Simulation summary

When ordered In0.2Ga0.8P0.4As0.6 [R3m] (+2.4% biaxial strain in the (0001) plane, other dimensions held) is calculated with MACE-MPA-0 (machine-learned potential), the strain energy per atom is 12.90 meV per atom and the mean in-plane stress σ∥ (positive = tensile) is 3.415 GPa.
We ran DFT (PBEsol) on BiNbO4 [C2/c] (-1.5% biaxial strain in the (010) plane) and found that its strain energy per atom is 5.657 meV per atom and its mean in-plane stress σ∥ (positive = tensile) is -4.551 GPa.
We ran PET-OMat-S (machine-learned potential) on IrCu2Ni [I4/mmm] (-0.8% biaxial strain in the (100) plane) and found that its strain energy per atom is 0.725 meV per atom and its mean in-plane stress σ∥ (positive = tensile) is -1.221 GPa.
We ran DFT (PBEsol) on In2Al5As6Sb [R3m] (-0.75% biaxial strain in the (0001) plane) and found that its strain energy per atom is 0.995 meV per atom and its mean in-plane stress σ∥ (positive = tensile) is -0.857 GPa.
We ran r2SCAN+D3(BJ) on Mg2H2O3 [P-3m1] (-1% uniaxial strain along [11-20]) and found that its strain energy per atom is 0.541 meV per atom and its stress along the uniaxial loading direction (positive for tension) is -2.103 GPa.
We ran DFT-LDA on CsMg4PAs2 [P4/mmm] (+2% biaxial strain in the (100) plane, other dimensions held) and found that its strain energy per atom is 4.716 meV per atom and its mean in-plane stress σ∥ (positive = tensile) is 1.480 GPa.
When AuAgCl6 [R-3] (-1.5% biaxial strain in the (0001) plane) is calculated with DFT-LDA, the strain energy per atom is 1.655 meV per atom and the mean in-plane stress σ∥ (positive = tensile) is -0.886 GPa.
We ran DFT (PBEsol) on GeS2 [I-42d] (+1% biaxial strain in the (100) plane) and found that its strain energy per atom is 0.452 meV per atom and its mean in-plane stress σ∥ (positive = tensile) is 0.563 GPa.
We ran AM05 on LiZrPtIn [F-43m] (+2% biaxial strain in the (001) plane) and found that its strain energy per atom is 7.642 meV per atom and its mean in-plane stress σ∥ (positive = tensile) is 3.573 GPa.
When C10H8N2 [P2_1/c] (+3% uniaxial strain along [001], other dimensions held) is calculated with r2SCAN+D3(BJ), the strain energy per atom is 0.310 meV per atom and the stress along the uniaxial loading direction (positive for tension) is 0.351 GPa.
We ran HISS on Mn2Ge [P6_3/mmc] (+1.5% shear strain between [0001] and [11-20]) (remark: doubtful) and found that its strain energy per atom is 0.296 meV per atom and its σ_shear is 0.350 GPa.
We ran PET-MAD-S 1.6 (machine-learned potential) on ordered Mg0.4Zn0.6S0.2Se0.8 [R3m] (-3% biaxial strain in the (10-10) plane) and found that its strain energy per atom is 13.66 meV per atom and its mean in-plane stress σ∥ (positive = tensile) is -3.179 GPa.
When hafnon (HfSiO4) (+2% biaxial strain in the (110) plane) is calculated with vdW-DF-cx, the strain energy per atom is 8.391 meV per atom and the mean in-plane stress σ∥ (positive = tensile) is 6.027 GPa.
When Ca2HgF6 [Immm] (-2.4% biaxial strain in the (001) plane) is calculated with DFT-LDA, the strain energy per atom is 7.715 meV per atom and the mean in-plane stress σ∥ (positive = tensile) is -4.094 GPa.
We ran PET-OMat-S (machine-learned potential) on ordered InP0.25Sb0.75 [R3m] (-0.75% uniaxial strain along [0001]) and found that its strain energy per atom is 0.481 meV per atom and its stress along the uniaxial loading direction (positive for tension) is -0.581 GPa.
When stannite Cu2HgGeS4 [I-42m] (-2% biaxial strain in the (110) plane) is calculated with MACE-MPA-0+D3(BJ) (machine-learned potential), the strain energy per atom is 5.430 meV per atom and the mean in-plane stress σ∥ (positive = tensile) is -2.217 GPa.